{"compound": "Ti6PtSn", "space_group": "Pm-3", "method": "PET-MAD-S 1.6 (machine-learned potential)", "unit cell volume [Å³]": 134.1, "number of atoms in the cell": 8}
{"compound": "hafnium nitride", "space_group": "P6_3/mmc, no. 194", "method": "r²SCAN", "unit-cell volume [Å³]": 94.40, "number of formula units Z": 4, "volume per atom [Å³]": 11.80}
{"compound": "TiSe2", "space_group": "I41/amd", "method": "r²SCAN", "conventional cell volume (Z = 4) [Å³]": 276.3}
{"compound": "Mn5Fe3", "space_group": "Cmmm, no. 65", "method": "r²SCAN", "remark": "doubtful", "unit-cell volume (Z = 2) [Å³]": 223.7}
{"compound": "CaAl2Te4", "space_group": "I422, no. 97", "method": "r2SCAN+rVV10", "unit cell volume [Å³]": 438.8, "number of formula units Z": 2}
{"compound": "Fr2KGdF6", "space_group": "P-1, no. 2", "method": "r²SCAN", "cell volume (Z = 1) [Å³]": 219.7, "volume per atom [Å³]": 21.97}
{"compound": "NbN", "space_group": "Fm-3m", "method": "GGA-PBE", "volume of the unit cell [Å³]": 86.48, "number of atoms in the cell": 8}
{"compound": "Ca4AuCu3", "space_group": "Pmm2, no. 25", "method": "GGA-PBEsol", "unit cell volume [Å³]": 186.7, "number of atoms in the cell": 8}
{"compound": "Mg3MnGe2O8", "space_group": "P2_1/c, no. 14", "method": "PBE+U", "unit cell volume (Z = 2) [Å³]": 325.1}
{"compound": "thallium bismuth sulfide", "space_group": "R-3m, no. 166", "method": "vdW-DF2", "cell volume (hexagonal axes) [Å³]": 363.7, "number of formula units Z": 3}
{"compound": "Ba2CuSe3", "space_group": "P4/nmm", "method": "r²SCAN", "cell volume (Z = 2) [Å³]": 353.4}
{"compound": "Ru2PdPtO8", "space_group": "Immm, no. 71", "method": "r2SCAN+rVV10", "unit cell volume (24 atoms) [Å³]": 253.3, "volume per atom [Å³]": 10.55}